Within DFT (r2SCAN), As4Fe4LaLi2 (I4/mmm) is found to have a unit cell volume (Z = 2) of 378.4 Å³.
Within r2SCAN+rVV10+SOC, Au2RhTa (P4/mmm) is found to have a unit cell volume of 64.46 Å³ and a number of formula units Z of 1.
half-Heusler PtSbSc (F-43m) was studied in HSE06+D3, where its unit cell volume equals 242.9 Å³, its number of formula units Z equals 4 and its volume per atom equals 20.24 Å³.
ScWN3 (Pmc21) was studied in DFT (r2SCAN), where its unit cell volume (10 atoms) equals 119.8 Å³.
Within LAK, A15 V3Sn (Pm-3n) is found to have a unit cell volume (8 atoms) of 125.6 Å³.
Within DFT-PBEsol, α-cristobalite GeO2 (P41212) is found to have a unit cell volume (12 atoms) of 178.5 Å³.
Within PBE+D3(BJ), A-lanthanum sesquioxide is found to have a unit cell volume of 81.10 Å³ and a number of formula units Z of 1.
SnSiO4 (C2221) was studied in DFT (r2SCAN), where its unit cell volume equals 386.3 Å³ and its number of formula units Z equals 4.
Within r2SCAN+U, MnScInF6 (P312) is found to have a unit cell volume (9 atoms) of 156.8 Å³.
Within DFT (r2SCAN), MoSi2-type HfPd2 is found to have a unit cell volume (Z = 2) of 101.0 Å³.
Co2Cu2Pt (R3m) was studied in EAM (force field), where its unit cell volume (hexagonal axes) equals 181.3 Å³, its number of formula units Z equals 3 and its volume per atom equals 12.09 Å³.
Within DFT (LDA), BiIn2 (P63/mmc) is found to have a unit cell volume of 161.6 Å³ and a number of atoms in the cell of 6.